According to r²SCAN, SrAg₂GeO₄ [#23] has an electron density of states mass of 0.33 m_e, an effective density of conduction states at 300 K of 4.8e+18 per cm³, a distance to the next conduction band of 3.10 eV, a hole mass of 1.0 m_e, a hole density of states mass of 1.1 m_e and an effective density of valence states at 300 K of 3.1e+19 per cm³.
At the r2SCAN+rVV10 level, InSe₃ [#1] shows an electron density of states mass of 0.65 m_e, an effective density of conduction states at 300 K of 1.3e+19 per cm³, a distance to the next conduction band of 0.67 eV, a hole mass of 1.1 m_e, a hole density of states mass of 1.8 m_e and an effective density of valence states at 300 K of 6.2e+19 per cm³.
According to r2SCAN+rVV10, CsVPS₅ [#2] has an electron density of states mass of 5.6 m_e, an effective density of conduction states at 300 K of 3.3e+20 per cm³, a distance to the next conduction band of its spin of 0.24 eV, a distance to the conduction bottom of the other spin of 0.76 eV, a hole mass of 3.1 m_e and a hole density of states mass of 3.1 m_e.
At the r²SCAN level, Ca3GeN3 [R-3] shows an electron density of states mass of 0.92 m_e, an effective density of conduction states at 300 K of 2.2e+19 per cm³, a distance to the next conduction band of 2.11 eV, a hole mass of 1.5 m_e, a hole density of states mass of 3.1 m_e and an effective density of valence states at 300 K of 1.4e+20 per cm³.
At the r2SCAN+rVV10 level, Na₂CaIrCl₈ [#10] shows an electron density of states mass of 12 m_e, an effective density of conduction states at 300 K of 1.1e+21 per cm³, a distance to the next conduction band of its spin of 2.05 eV, a hole mass of 5.2 m_e, a hole density of states mass of 4.6 m_e and an effective density of valence states at 300 K of 2.5e+20 per cm³.
According to r2SCAN+rVV10, NaOsBr6 [C2/c] has an electron density of states mass of 3.6 m_e, an effective density of conduction states at 300 K of 1.7e+20 per cm³, a distance to the next conduction band of its spin of 0.00 eV, a hole mass of 2.7 m_e, a hole density of states mass of 4.9 m_e and an effective density of valence states at 300 K of 2.7e+20 per cm³.
According to r2SCAN+U, FePtInO₆ [#102] has an electron density of states mass of 5.6 m_e, an effective density of conduction states at 300 K of 3.4e+20 per cm³, a distance to the next conduction band of its spin of 0.06 eV, a hole mass of 3.8 m_e, a hole density of states mass of 8.0 m_e and an effective density of valence states at 300 K of 5.6e+20 per cm³.
According to r2SCAN+rVV10, CsNaRuBr₆ [#5] has an electron density of states mass of 14 m_e, an effective density of conduction states at 300 K of 1.3e+21 per cm³, a distance to the next conduction band of its spin of 0.00 eV, a hole mass of 10 m_e, a hole density of states mass of 11 m_e and an effective density of valence states at 300 K of 8.6e+20 per cm³.
According to r2SCAN+rVV10, SnAs₄Se₇ [#164] has an electron density of states mass of 0.26 m_e, an effective density of conduction states at 300 K of 3.4e+18 per cm³, a distance to the next conduction band of 0.24 eV, a hole mass of 0.59 m_e, a hole density of states mass of 2.7 m_e and an effective density of valence states at 300 K of 1.1e+20 per cm³.
According to r2SCAN+rVV10, K₂BiInBr₆ [#146] has an electron density of states mass of 2.0 m_e, an effective density of conduction states at 300 K of 7.3e+19 per cm³, a distance to the next conduction band of 0.00 eV, a hole mass of 0.36 m_e, a hole density of states mass of 0.34 m_e and an effective density of valence states at 300 K of 5.1e+18 per cm³.
According to r2SCAN+rVV10, SrUSn₂S₆ [#146] has an electron density of states mass of 26 m_e, an effective density of conduction states at 300 K of 3.2e+21 per cm³, a distance to the next conduction band of 0.19 eV, a hole mass of 3.9 m_e, a hole density of states mass of 5.2 m_e and an effective density of valence states at 300 K of 2.9e+20 per cm³.
According to r2SCAN+U+rVV10, Rb₂WSCl₅ [#107] has an electron density of states mass of 4.1 m_e, an effective density of conduction states at 300 K of 2.1e+20 per cm³, a distance to the next conduction band of its spin of 0.06 eV, a hole mass of 15 m_e, a hole density of states mass of 8.3 m_e and an effective density of valence states at 300 K of 6e+20 per cm³.
According to r2SCAN+rVV10, RaSnF₄ [#129] has an electron density of states mass of 1.9 m_e, an effective density of conduction states at 300 K of 6.6e+19 per cm³, a distance to the next conduction band of 0.00 eV, a hole mass of 2.4 m_e, a hole density of states mass of 9.1 m_e and an effective density of valence states at 300 K of 6.9e+20 per cm³.
According to r2SCAN+rVV10, Ga₂Te₂Se [#9] has an electron density of states mass of 0.50 m_e, an effective density of conduction states at 300 K of 8.9e+18 per cm³, a distance to the next conduction band of 0.19 eV, a hole mass of 0.83 m_e, a hole density of states mass of 1.1 m_e and an effective density of valence states at 300 K of 2.9e+19 per cm³.
At the r²SCAN level, EuRuCdH₆ [#216] shows an electron density of states mass of 0.82 m_e, an effective density of conduction states at 300 K of 1.9e+19 per cm³, a distance to the next conduction band of its spin of 1.08 eV, a distance to the conduction bottom of the other spin of 0.15 eV, a hole density of states mass of 50 m_e and an effective density of valence states at 300 K of 8.8e+21 per cm³.
According to r²SCAN, Bi₂(SeO₃)₂(SeO₄) [#15] has an electron density of states mass of 2.3 m_e, an effective density of conduction states at 300 K of 8.5e+19 per cm³, a distance to the next conduction band of 0.22 eV, a hole mass of 9.3 m_e, a hole density of states mass of 8.9 m_e and an effective density of valence states at 300 K of 6.6e+20 per cm³.
At the r²SCAN level, NaLi2NpO4 [Cm] shows an electron density of states mass of 9.1 m_e, an effective density of conduction states at 300 K of 6.9e+20 per cm³, a distance to the next conduction band of its spin of 0.09 eV, a hole mass of 5.3 m_e, a hole density of states mass of 10 m_e and an effective density of valence states at 300 K of 8.3e+20 per cm³.
At the r2SCAN+rVV10 level, Rb₂NaDyCl₆ [#225] shows an electron density of states mass of 4.0 m_e, an effective density of conduction states at 300 K of 2e+20 per cm³, a distance to the next conduction band of 0.00 eV, a hole mass of 2.2 m_e, a hole density of states mass of 8.7 m_e and an effective density of valence states at 300 K of 6.4e+20 per cm³.
According to r2SCAN+U+rVV10, Cs2PbCoBr6 [C2/m] has an electron density of states mass of 16 m_e, an effective density of conduction states at 300 K of 1.7e+21 per cm³, a distance to the next conduction band of its spin of 0.45 eV, a hole mass of 2.4 m_e, a hole density of states mass of 3.5 m_e and an effective density of valence states at 300 K of 1.6e+20 per cm³.
At the r²SCAN level, SrSnS₃ [#62] shows an electron density of states mass of 1.3 m_e, an effective density of conduction states at 300 K of 3.6e+19 per cm³, a distance to the next conduction band of 0.00 eV, a hole mass of 1.0 m_e, a hole density of states mass of 3.2 m_e and an effective density of valence states at 300 K of 1.4e+20 per cm³.
At the r2SCAN+U level, MnCrO₄ [#12] shows an electron density of states mass of 3.9 m_e, an effective density of conduction states at 300 K of 1.9e+20 per cm³, a distance to the next conduction band of its spin of 0.02 eV, a hole mass of 3.6 m_e, a hole density of states mass of 4.6 m_e and an effective density of valence states at 300 K of 2.5e+20 per cm³.
At the r2SCAN+rVV10 level, Ba₆Bi₄O [#128] shows an electron density of states mass of 0.79 m_e, an effective density of conduction states at 300 K of 1.8e+19 per cm³, a distance to the next conduction band of its spin of 0.13 eV, a hole mass of 1.5 m_e, a hole density of states mass of 3.2 m_e and an effective density of valence states at 300 K of 1.4e+20 per cm³.
According to r2SCAN+rVV10, CsPbCuS₂ [#13] has an electron density of states mass of 0.47 m_e, an effective density of conduction states at 300 K of 8e+18 per cm³, a distance to the next conduction band of 0.67 eV, a hole mass of 1.3 m_e, a hole density of states mass of 2.2 m_e and an effective density of valence states at 300 K of 8.3e+19 per cm³.
According to r2SCAN+rVV10, C₂H₁₂Br₄HgN₂O [#11] has an electron density of states mass of 0.72 m_e, an effective density of conduction states at 300 K of 1.5e+19 per cm³, a distance to the next conduction band of 0.48 eV, a hole mass of 5.8 m_e, a hole density of states mass of 6.7 m_e and an effective density of valence states at 300 K of 4.3e+20 per cm³.
According to r2SCAN+rVV10, C15H20O4S [P-1] has an electron density of states mass of 6.7 m_e, an effective density of conduction states at 300 K of 4.4e+20 per cm³, a distance to the next conduction band of 0.14 eV, a hole mass of 21 m_e, a hole density of states mass of 11 m_e and an effective density of valence states at 300 K of 9.1e+20 per cm³.
At the r2SCAN+rVV10 level, Cs5BiO [Immm] shows an electron density of states mass of 0.20 m_e, an effective density of conduction states at 300 K of 2.3e+18 per cm³, a distance to the next conduction band of 1.36 eV, a hole mass of 0.88 m_e, a hole density of states mass of 3.4 m_e and an effective density of valence states at 300 K of 1.6e+20 per cm³.
According to r2SCAN+U+rVV10, CsMnI2Cl [P4/mmm] has an electron density of states mass of 0.30 m_e, an effective density of conduction states at 300 K of 4e+18 per cm³, a distance to the next conduction band of its spin of 0.83 eV, a hole mass of 1.0 m_e, a hole density of states mass of 1.5 m_e and an effective density of valence states at 300 K of 4.5e+19 per cm³.
At the r2SCAN+U level, NaCeP₂O₇ [#62] shows an electron density of states mass of 14 m_e, an effective density of conduction states at 300 K of 1.3e+21 per cm³, a distance to the next conduction band of its spin of 0.00 eV, a distance to the conduction bottom of the other spin of 0.88 eV, a hole density of states mass of 25 m_e and an effective density of valence states at 300 K of 3.1e+21 per cm³.
According to r²SCAN, LiBaPO₄ [#159] has an electron density of states mass of 0.58 m_e, an effective density of conduction states at 300 K of 1.1e+19 per cm³, a distance to the next conduction band of 1.00 eV, a hole mass of 2.8 m_e, a hole density of states mass of 4.6 m_e and an effective density of valence states at 300 K of 2.5e+20 per cm³.
At the r²SCAN level, Li3MnTi2Se6 [P-1] shows an electron density of states mass of 2.0 m_e, an effective density of conduction states at 300 K of 7.3e+19 per cm³, a distance to the next conduction band of its spin of 0.02 eV, a hole mass of 2.0 m_e, a hole density of states mass of 3.9 m_e and an effective density of valence states at 300 K of 1.9e+20 per cm³.
According to r²SCAN, AgCu₂VSe₄ [#111] has an electron density of states mass of 3.3 m_e, an effective density of conduction states at 300 K of 1.5e+20 per cm³, a distance to the next conduction band of 0.09 eV, a hole mass of 0.76 m_e, a hole density of states mass of 1.5 m_e and an effective density of valence states at 300 K of 4.7e+19 per cm³.
According to r2SCAN+rVV10, C₁₅H₁₀F₆S₂ [#2] has an electron density of states mass of 12 m_e, an effective density of conduction states at 300 K of 1.1e+21 per cm³, a distance to the next conduction band of 0.05 eV, a hole mass of 12 m_e, a hole density of states mass of 13 m_e and an effective density of valence states at 300 K of 1.1e+21 per cm³.